We ran r2SCAN+U+rVV10 on Cu2CoBr6 (Ibam) and found that its average volume per atom is 27.1 Å^3/atom.

We ran HSE06 on Ag₂Te₂Se (C2/m, no. 12) and found that its lowest zone-center optical phonon frequency (negative if imaginary) is 36.39 1/cm.

We ran HSE06+SOC on free holes in KAs₄O₆I (P6/mmm, no. 191) and found that its maximum PF/τ at 300 K is 16 ×10¹⁰ W/(m K² s), its maximum PF/τ at 600 K is 32 ×10¹⁰ W/(m K² s) and its maximum PF/τ at 900 K is 41 ×10¹⁰ W/(m K² s).

When Hf₂SiGeO₈ (I4̄m2, no. 119) (1 + 1 superlattice) is calculated with HSE06, the average volume per atom is 11.1 Å^3/atom.

We ran PBEsol on a neutral Ca vacancy (site 3 of 3) in Ca5Mg (P4/mmm) (24-atom cell) and found that its electronic DOS in a window of about ±0.4 eV centered on the Fermi energy is 1.154 states/eV per atom.

We ran r2SCAN+U on monoclinic Y₂MoO₆ and found that its bulk modulus K is 127 GPa.

We ran r2SCAN on K₃SiF₇ (P4/mbm, no. 127) and found that its stiffness coefficient c11 is 45.1 GPa, its stiffness coefficient c12 is 32.1 GPa, its stiffness coefficient c13 is 24.5 GPa, its stiffness coefficient c33 is 72.9 GPa, its stiffness coefficient c44 is 25.5 GPa and its stiffness coefficient c66 is 25.6 GPa.

We ran HSE12s on Zr₂PdNiCu₂In₂ (P4̄m2, no. 115) and found that its average volume per atom is 16.5 Å^3/atom.

We ran MACE-MPA-0 (machine-learned potential) on Zr₂RuGe₂ (zirconium ruthenium germanide) (P4/mbm, no. 127) (+1% uniaxial strain along [110]) (remark: doubtful: it relaxed to a cell whose proportions differ from the given one's by over 8%) and found that its average volume per atom is 17.6 Å^3/atom.

When CmSF (P4/nmm, no. 129) is calculated with r2SCAN, the electric field gradient (EFG) Vzz at sulfur nuclei is -2.55 ×10²¹ V/m², the S-site field-gradient asymmetry parameter is 0.00, the unsigned quadrupole coupling constant (QCC) of S is 4.28 MHz, the max. NQR freq. (S) is 2.14 MHz, the electric field gradient (EFG) Vzz at fluorine nuclei is 1.54 ×10²¹ V/m² and the F-site field-gradient asymmetry parameter is 0.00.

We ran r2SCAN on ScSbS (P4/nmm, no. 129) and found that its lattice parameter a is 3.992 angstrom, its c is 8.213 angstrom, its calculated density is 5.043 g cm⁻³, its mean NN distance is 2.641 angstrom, its minimum first-shell distance around Sc is 2.551 angstrom and its distance from scandium to the furthest atom in its first coordination sphere is 3.246 angstrom.

We ran r2SCAN+U on CuFe2(AsO4)2(OH)2 (P-1) (at 300 K) and found that its lattice contribution to the thermal conductivity along a within one grain of size 100 nm is 2.8 W/mK.

When NiPtTe3 (R-3m) is calculated with r2SCAN+rVV10, the bare plasma frequency ωpl is 3.37 eV, the rms Fermi velocity ⟨v_F²⟩^(1/2) is 5.16 ×10⁵ m/s, the figure of merit ρ0λ is 23.4 ×10⁻¹⁶ Ω m², the minimum plasma energy ħω_p is 2.09 eV, the Drude plasma energy (maximum over directions) is 3.85 eV and the ρλ product along the best axis is 18.3 ×10⁻¹⁶ Ω m².

We ran r2SCAN on Nb₂Ni₉Pd intermetallic (P4/mmm, no. 123) and found that its formation energy per atom is -0.15 eV/atom.

We ran HSE06 on MgTlInSnS₄ (I222, no. 23) (remark: doubtful: the cell and its end members may not have kept one structure) and found that its formation energy referenced to the I4̄2m phases of MgTl₂SnS₄ and MgIn₂SnS₄ is 1.308 meV/atom.

When SrCu₂S₂ (strontium copper sulfide) (Pnma, no. 62) (at 300 K) is calculated with r2SCAN, the κL is 1.2 W/mK, the κL (isotopically pure) is 1.2 W/mK, the lattice thermal conductivity of a polycrystal with 100 nm grains is 1.0 W/mK, the lattice component of thermal diffusivity is 0.56 mm²/s, the CV is 2.17 MJ/(m³ K) and the anharmonic linewidth/frequency (heat-capacity-weighted, %) is 6.3.

When Ga₂GeS (I4̄2d, no. 122) is calculated with r2SCAN, the r2SCAN electronic dielectric constant is 11.28.

We ran r2SCAN+rVV10 on Fm-3m PbS(100) on P63/mmc Al5C3N(0001) and found that its work of separation (WoS) is 0.63 J m⁻², its shortest distance across the interface is 2.57 angstrom and its interface dipole (ID) is -0.27 eV.

When HfSbS (C2/m, no. 12) is calculated with r2SCAN, the R(450 nm) is 39 %, the R(550 nm) is 44 %, the R(633 nm) is 46 % and the R(650 nm) is 45 %.

We ran HSE06 on MgFe2O4 (C2/m) and found that its largest magnitude of the magnetisation integrated over one Fe-centred atomic sphere is 3.92 Bohr magnetons and its largest magnitude of the magnetisation integrated over one O-centred atomic sphere is 0.14 Bohr magnetons. As measured, MgFe2O4 (spinel, Fd-3m) has an ordered moment of 3.89 μB (for Fe, Fe3+ on tetrahedral A site, 14 mol% Mg on A sites, neutron diffraction).

When 2H-TaSe2 (P63/mmc) is calculated with r2SCAN+rVV10, the hole effective mass in the ab plane is 1.2 m0 and the hole eff. mass (c direction) is 2.9 m0.

When Cs₃K₂P₄ (cesium potassium phosphide) (C2/m, no. 12) is calculated with r2SCAN+rVV10, the energy above the hull (EAH) is 13 meV/atom, the cohesive energy is 2.59 eV/atom and the calculated density is 3.36 g cm⁻³.

When SnSi4O9 (C2) (at 1.5 GPa) is calculated with HSE06, the lattice parameter a is 7.047 angstrom, the b is 11.05 angstrom, the c is 4.343 angstrom, the calculated density is 4.034 g cm⁻³, the mean NN distance is 1.672 angstrom and the minimum first-shell distance around O is 1.599 angstrom.

We ran r2SCAN+rVV10 with HSE06 band edges on Pnma SrTa2O6(001) on Fm-3m CaF2(110), fit 2 and found that its valence band offset Ev(SrTa₂O₆) − Ev(CaF₂) is 2.11 eV and its conduction band offset Ec(SrTa₂O₆) − Ec(CaF₂) is -2.58 eV.

When C₂₆H₂₆BrN₃O₃ (P1, no. 1) is calculated with r2SCAN+rVV10 shifted to the HSE06 gap, the index of refraction at 49° to the a-axis for a wavelength of 589 nm is 1.58, the refractive index (589 nm, 41° from c) is 1.87 and the refractive index for 589 nm light polarised at an angle of 24° to the b-axis is 1.99.

We ran r2SCAN+rVV10 and r2SCAN on Ba₄P₂S (Fd3̄m, no. 227) and found that its Fröhlich polaron constant α of conduction electrons is 1.51, its electron polaron binding energy Ep is 44 meV, its electron polaron mass is 0.62 m0, its hole Fröhlich coupling constant is 3.24, its E_bind of the hole polaron is 96 meV and its polaronic hole mass is 4.8 m0.

When V_Hf in HfSnSi₂O₇ (C2, no. 5) (in the growth that favours it most) is calculated with r2SCAN with HSE06 band edges (remark: further charges may be stable), the E_f(q = 0, EF = E_VBM) is 2.82 eV, the E_f(q = -2, EF = E_VBM) is 6.22 eV, the E_f(q = -3, EF = E_VBM) is 7.83 eV and the E_f(q = -4, EF = E_VBM) is 10.32 eV.

When Sc₃Hf₅As₈ (scandium hafnium arsenide) (R3̄m, no. 166) is calculated with r2SCAN, the average volume per atom is 19.9 Å^3/atom.

We ran r2SCAN on Ti₃Nb₂Mo₃ intermetallic (Immm, no. 71) and found that its electric field gradient (EFG) Vzz at niobium nuclei is 1.61 ×10²¹ V/m², its Nb-site field-gradient asymmetry parameter is 0.41, its unsigned quadrupole coupling constant (QCC) of Nb is 12.4 MHz and its max. NQR freq. (Nb) is 2.04 MHz.

When Li₂PbNpBr₈ (lithium lead neptunium bromide) (P1̄, no. 2) is calculated with HSE06, the calculated lowest direct bandgap is 2.37 eV.

When C₁₀H₂N₄O₈Pb₃ (C2/c, no. 15) is calculated with r2SCAN+rVV10 shifted to the HSE06 gap, the RI at 589 nm (along b) is 1.92, the index of refraction for 589 nm light polarized perpendicular to the bc-plane is 1.95 and the c-axis refractive index at 589 nm is 2.06.

We ran r2SCAN+rVV10 on glassy 62.1ZnO–24.2In₂O₃–13.7SnO₂ (mol%) (remark: a learned potential made the glass; this method failed its lab check; its conductivities tend to be low) and found that its thermal conductivity (Allen-Feldman, 300 K) is 0.767 W/mK and its heat diffusivity at 300 K is 0.297 mm²/s.